Sc15NbGe32 (Cm, #8), Nb at infinite dilution / r²SCAN / heat of solution of the dopant -1.04 eV / heat of solution of the dopant at saturation 0.12 eV / change of volume by one atom of the dopant -8.0 Å³ / binding energy of the dopant with a vacancy 0.06 eV